First-principles data

KS4ScSn (Imma, no. 74)
functional: r2SCAN+D3(BJ)-ATM
cell volume: 716.9 Å³
number of formula units Z: 4

SrCa3Cu (Pm-3m)
functional: r2SCAN+rVV10
cell volume: 192.1 Å³
number of formula units Z: 1

AuRuTa4 (P4/mmm, no. 123)
functional: r²SCAN
cell volume (Z = 1): 103.9 Å³

Bi2Ru (Fm-3m, no. 225)
functional: SCAN
cell volume (Z = 4): 289.8 Å³

Ca8CoPt (Fm-3m, no. 225)
functional: r2SCAN-L
cell volume: 1380 Å³
number of atoms in the cell: 40
volume per atom: 34.49 Å³

MoTaW2 (Cmm2, no. 35)
functional: GGA-PBEsol
cell volume: 128.2 Å³
number of formula units Z: 2
volume per atom: 16.02 Å³

NdMnSi (P4/nmm)
functional: r²SCAN
cell volume (6 atoms): 125.9 Å³

C5Ta3Ti2 (C2/m, no. 12)
functional: MACE-MPA-0 (machine-learned potential)
cell volume (Z = 2): 215.5 Å³
volume per atom: 10.78 Å³

LaCo2PtAl2 (Cccm)
functional: PET-OMat-S (machine-learned potential)
cell volume (24 atoms): 397.5 Å³

Ge2N2Sr3 (P21/m, no. 11)
functional: r2SCAN+rVV10
cell volume (Z = 2): 308.6 Å³

AlAu2Ga3 (Pn-3m, no. 224)
functional: MACE-MPA-0 (machine-learned potential)
cell volume: 233.7 Å³
number of formula units Z: 2

Pt3Sc2Ti3Y (Amm2, no. 38)
functional: r2SCAN+D3(BJ)
cell volume: 340.3 Å³
number of formula units Z: 2
volume per atom: 18.90 Å³